| Formula | Space group | Method | Unit cell volume (Z = 1) [Å³] |
|---|---|---|---|
| V2C | P-3m1 | r²SCAN | 32.34 |